{"compound": "RbLiIrF₆ (rubidium lithium iridium fluoride)", "space_group": "P312, No. 149", "method": "SevenNet-0 (machine-learned potential)", "unit cell volume (Z = 1) [Å³]": 154.3}
{"compound": "CuIn₂O₄ (copper indium oxide)", "space_group": "Fd-3m, No. 227", "method": "r2SCAN", "unit cell volume [Å³]": 710.5, "number of atoms in the cell": 56, "volume per atom [Å³]": 12.69}
{"compound": "Lu₄P₃Bi", "space_group": "Pm-3m, No. 221", "method": "HSE06", "unit cell volume (8 atoms) [Å³]": 188.9}
{"compound": "BaCuSF", "space_group": "P4/nmm, No. 129", "method": "PET-MAD-S 1.6 (machine-learned potential)", "unit cell volume (Z = 2) [Å³]": 151.4}
{"compound": "WO3", "space_group": "P4/nmm", "method": "HSE06", "unit cell volume (8 atoms) [Å³]": 111.0}
{"compound": "InGaAsSb", "space_group": "P3m1", "method": "CHGNet 0.3.0 (machine-learned potential)", "unit cell volume (4 atoms) [Å³]": 119.3}
{"compound": "Pd7In3", "space_group": "C2/m", "method": "PBEsol", "unit cell volume [Å³]": 318.6, "number of atoms in the cell": 20, "volume per atom [Å³]": 15.93}
{"compound": "ZnAl₂SiN₄", "space_group": "P-42m, No. 111", "method": "r2SCAN", "unit cell volume (Z = 1) [Å³]": 82.32}
{"compound": "KRh₂S₂ (potassium rhodium sulfide)", "space_group": "I4/mmm, No. 139", "method": "r2SCAN", "unit cell volume [Å³]": 199.1, "number of atoms in the cell": 10}
{"compound": "B3 MgSe", "method": "r2SCAN", "unit cell volume (Z = 4) [Å³]": 210.3}
{"compound": "intermetallic Zn₂Ag₂Al", "space_group": "I4/mmm, No. 139", "method": "HSE06", "unit cell volume [Å³]": 164.1, "number of formula units Z": 2, "volume per atom [Å³]": 16.41}
{"compound": "K₂CuNbSe₄ (potassium copper niobium selenide)", "space_group": "Fddd, No. 70", "method": "PET-MAD-S 1.6 (machine-learned potential)", "unit cell volume (64 atoms) [Å³]": 1889, "volume per atom [Å³]": 29.51}
{"compound": "intermetallic VCo₃", "space_group": "P6₃/mmc, No. 194", "method": "r²SCAN+rVV10", "unit cell volume (24 atoms) [Å³]": 257.8}
{"compound": "Sc₃Ni₂Ge₄ (scandium nickel germanide)", "space_group": "C2/m, No. 12", "method": "r2SCAN", "unit cell volume (18 atoms) [Å³]": 297.0}
{"compound": "La5AlGe2", "space_group": "I4/mcm", "method": "r2SCAN", "unit cell volume [Å³]": 961.3, "number of atoms in the cell": 32}
{"compound": "Pb₃Se₂Te", "space_group": "I4/mmm, No. 139", "method": "PBEsol", "unit cell volume [Å³]": 362.1, "number of formula units Z": 2}